Simulation summary

crystal	symmetry	system	functional	remark	result
Sr₃CuAg₂As₃	No. 155	-2% biaxial strain in the (10-10) plane	r2SCAN	-	cell parameter along the c axis 12.84 Å; D_calc 5.981 g/cm^3; average nearest-neighbor distance 2.713 Å; shortest As–X distance (X in the first shell) 2.381 Å; longest center-to-vertex distance in the As coordination polyhedron 2.604 Å; lattice strain Δd/d0 of the (10-10) planes 1.049 %
Ni2Be2Ga	I4/mmm	-	r2SCAN	-	atomic volume 10 Å^3/atom
CuNiP₂O₇	No. 5	at 300 K	r2SCAN+U	-	median velocity of the phonons responsible for heat conduction 2.3 km s⁻¹
Bi₆SnO₁₂	No. 148	-	r2SCAN	-	magnetic polarization J 0.076 T; spin polarization of the density of states at the Fermi level -52 %
Sc3Pd2Al4	P-6	on the lattice of Sc3Pd2In4	rMS-RPBEl	-	mean density of states in a window of roughly ±0.2 eV centred on EF 0.389 states/eV per atom
BaAg₂S₂	No. 164	Cl-for-S substitution (Cl_S)	r2SCAN with HSE06 band edges	-	(+/0) defect level above the top of the valence band 1.95 eV; (+/0) defect level below the bottom of the conduction band 0.01 eV
CaCo2CP	Cmcm	-	r2SCAN	-	reflectance at 450 nm 53 %; reflectance at 550 nm 49 %; reflectance at 633 nm 49 %; reflectance at 650 nm 49 %
BiAs₂S₄	No. 1	hole carriers	r2SCAN with spin–orbit coupling	The undoped crystal's own electrons and holes change the coefficient by 10 μV/K or more up to 10¹⁸ per cm³ at 900 K, and the second set's often at heavier doping and lower temperature too. Those values hang on the gap, and on giving electrons and holes the same relaxation time. r2SCAN usually makes a gap too narrow. HSE06 gives these bands a gap of 1.36 eV	Seebeck coefficient at 900 K and a carrier concentration of 1e+18 cm⁻³ 284 uV/K; Seebeck coefficient at 900 K and a carrier concentration of 1e+19 cm⁻³ 517 uV/K; Seebeck coefficient at 900 K and a carrier concentration of 1e+20 cm⁻³ 329 uV/K; Seebeck coefficient at 900 K and a carrier concentration of 1e+21 cm⁻³ 138 uV/K
amorphous 80.2SiO₂·19.8La₂O₃	-	-	r2SCAN	a learned potential made the glass	DC dielectric constant 9.750
Ge₂H₂Cl₄	No. 14	-	TASK	doubtful	directionally averaged hole effective mass (harmonic mean) 8.054 m0
Mn₄CrSe₈	No. 166	-	r2SCAN	-	magnetic polarization J 0.75 T; spin polarization of the density of states at the Fermi level 100 %
ZrMo₂Mn	No. 216	on the lattice of TiMo2Mn	AM05	-	mean density of states in a window of roughly ±0.2 eV centred on EF 0.713 states/eV per atom; Fermi velocity averaged over the Fermi surface 4.301 10⁵ m/s; largest on-site spin moment 0.000 μ_B
Fe₂B (101)/Zn (10-10) stack	-	-	r2SCAN+rVV10	-	ideal work of separation 2.73 J/m^2; shortest interfacial contact distance 2.21 Å; ΔΦ (film relative to the substrate) -0.08 eV
Ta₂IrCo₃	No. 166	-	PET-OMat-S (machine-learned potential)	-	formation energy -0.3 eV atom⁻¹
MnAgAuZn	F-43m	-	r2SCAN	-	shear elastic modulus 26.5 GPa; elastic modulus (E) 73.9 GPa; Poisson ratio 0.39; D_calc 11.1 g/cm^3; B 115 GPa; universal anisotropy factor AU 12
Mg2OsH6	Fm-3m	electrons	r2SCAN with spin–orbit coupling	-	peak τ-scaled power factor σS²/τ at 300 K 20 ×10¹⁰ W/(m K² s); peak τ-scaled power factor σS²/τ at 600 K 47 ×10¹⁰ W/(m K² s); peak τ-scaled power factor σS²/τ at 900 K 80 ×10¹⁰ W/(m K² s)
YPtSb	F-43m	-	r2SCAN	-	one-dimensional r.m.s. amplitude of vibration of yttrium atoms at 298 K 0.072 Å; one-dimensional r.m.s. amplitude of vibration of platinum atoms at 298 K 0.082 Å; one-dimensional r.m.s. amplitude of vibration of antimony atoms at 298 K 0.072 Å
L12 Ni₃Ge	-	-	anisotropic Eliashberg theory in PBEsol	-	critical temperature within the anisotropic Migdal–Eliashberg formalism 0.0 K
FrAuBr₃	No. 139	-	r2SCAN+rVV10	-	hull distance 0.0 meV/atom; D_calc 6.47 g/cm^3; formation energy with SOC -1.004 eV atom⁻¹
Rh₄SnSb₃	No. 6	-	r2SCAN	-	DOS at the Fermi level 0.42 per eV per atom
Rb2LaNb2O7Cl	P4/mmm	(001) surface	r2SCAN	may be polar	surface formation energy 1.2 J/m^2
Ag₂CdGeTeSe₃	No. 8	Se-on-Te antisite defect (Se_Te), in the growth that favours it most	r2SCAN+rVV10 with HSE06 band edges	-	charge-state 0 formation energy (EF at the VB maximum) -0.08 eV; charge-state -1 formation energy (EF at the VB maximum) 1.37 eV
AlC₃NH₈Cl₂	No. 2	-	r2SCAN+rVV10	-	stiffness coefficient c11 18.9 GPa; stiffness coefficient c12 6.9 GPa; stiffness coefficient c13 6.4 GPa; stiffness coefficient c22 22.4 GPa; stiffness coefficient c23 6.2 GPa; stiffness coefficient c33 21.2 GPa
Sn₃Bi₂	No. 71	-	HSE06	-	calculated band gap 0.0 eV